{"formula": "cubic cadmium fluoride", "xc": "DFT-PBEsol", "highest phonon at Γ with LO-TO splitting [cm⁻¹]": 373, "LO phonon at Γ [cm⁻¹]": 373, "experimental value": "zone-centre LO phonon = 404 cm⁻¹ (fluorite, 298 K)"}
{"formula": "CdBeO2", "sg": "No. 122", "case": "(110) surface plane, outermost layer O, subsurface CdBe", "xc": "DFT (r2SCAN)", "filled surface states above valence top [eV]": 0.11, "tensile surface stress averaged over directions [N/m]": 0.5}
{"formula": "Zn8Se7S", "sg": "No. 216", "case": "sulfur antisite on the selenium site (S_Se), Wyckoff 4a (0, 0, 0), at the chemical potential limit that most favors the defect", "xc": "r2SCAN with HSE06 band edges", "formation energy with Fermi level in mid gap [eV]": 0.07}
{"formula": "La3AlO", "sg": "Pm-3m", "xc": "r2SCAN+rVV10", "highest mode slope [cm-1/GPa]": 9.7, "highest mode Gruneisen parameter": 1.95, "least Gruneisen parameter of modes from 50 cm-1": 0.1, "bulk modulus [GPa]": 73}
{"formula": "Ba2Pt7Zn12", "sg": "No. 174", "xc": "DFT (r2SCAN)", "states at the Fermi level per eV per atom of its element (Ba 5d)": 0.59, "states at the Fermi level per eV per atom of its element (Pt 5d)": 0.17, "states at the Fermi level per eV per atom of its element (Zn 3d)": 0.007}
{"formula": "Li4Al3Si3O12Cl", "sg": "No. 218", "xc": "DFT (r2SCAN)", "isochoric specific heat at 298 K [J/(g K)]": 0.893}
{"formula": "RbCdSbBr3Cl3", "sg": "No. 1", "xc": "DFT-PBEsol", "theoretical band gap [eV]": 3.12}
{"formula": "Co3Sn2S2", "sg": "No. 166", "xc": "DFT (r2SCAN)", "shear modulus [GPa]": 63, "Young's modulus [GPa]": 158}
{"formula": "Ac2ZnSnO6", "sg": "P21/c", "xc": "DFT (r2SCAN)", "formation energy [eV/atom]": -2.77}
{"formula": "MnGa2TeSe3", "sg": "P1", "xc": "r2SCAN+rVV10", "mean electron effective mass [m_e]": 1.10}
{"formula": "MnPdZnGa", "sg": "F-43m", "xc": "DFT (r2SCAN)", "wavelength (dip in reflectance) [nm]": 520, "reflectance (dip in reflectance) [%]": 35}
{"formula": "KLiSe", "sg": "No. 129", "xc": "hybrid DFT (HSE06)", "theoretical band gap [eV]": 3.54}